Computed values

ordered MgS₀.₂₅Te₀.₇₅ (Amm2, orthorhombic)
functional: r2SCAN+rVV10
mean atomic volume: 30.3 A^3/atom

Cu₃TiSe₄ (P4̄3m, cubic)
functional: r2SCAN meta-GGA
nearest-neighbour bond length d(Ti–Se): 2.41 angstrom
nearest-neighbour bond length d(Cu–Se): 2.43 angstrom

Fe2Nb2O7 (C2/m), (010) surface, 4.0 Å film
functional: HSE06 hybrid DFT
largest single-site spin moment (m_max): 3.581 Bohr magnetons

Li₃CuAl₂O₆ (C2/m, monoclinic)
functional: r2SCAN meta-GGA
hole effective mass at 2 degrees from the crystallographic a direction: 4.6 m0
b-axis hole effective mass: 4.7 m0
hole effective mass at 2 degrees from the direction perpendicular to the ab plane: 41 m0

Li₂MgGeS₂Se₂ (C2, monoclinic)
functional: DFT (PBEsol)
static relative permittivity: 7.7

baddeleyite (ZrO₂), defect pair of substitutional Ti on the Zr site and substitutional Hf on the Zr site
functional: PBE0
binding energy ((Hf(Zr)–Ti(Zr))⁺ from Hf(Zr)⁰ + Ti(Zr)⁺, > 0 is attractive): -0.10 eV
binding energy ((Hf(Zr)–Ti(Zr))⁰ from Hf(Zr)⁰ + Ti(Zr)⁰, > 0 is attractive): 0.00 eV
binding energy ((Hf(Zr)–Ti(Zr))⁻ from Hf(Zr)⁰ + Ti(Zr)⁻, > 0 is attractive): 0.01 eV
binding energy ((Hf(Zr)–Ti(Zr))²⁻ from Hf(Zr)⁰ + Ti(Zr)²⁻, > 0 is attractive): 0.02 eV

LaPt₃Au₂ (P6/mmm, hexagonal)
functional: r2SCAN meta-GGA
reflectivity at 450 nm: 53 %
reflectivity at 550 nm: 59 %
reflectivity at 633 nm: 60 %
reflectivity at 650 nm: 60 %

Ti₆VIn (R3̄m, rhombohedral)
functional: r2SCAN + SOC
V orbital magnetic moment (spin quantization axis along c): -0.023 Bohr magnetons
In orbital magnetic moment (spin quantization axis along c): -0.003 Bohr magnetons
V orbital moment for magnetization along the a axis: -0.022 Bohr magnetons
In orbital moment for magnetization along the a axis: -0.003 Bohr magnetons